First-principles data

r²SCAN run on monoclinic CrLi3H7 (Cm) finished: ΔE to next VB (same spin) = 0.00 eV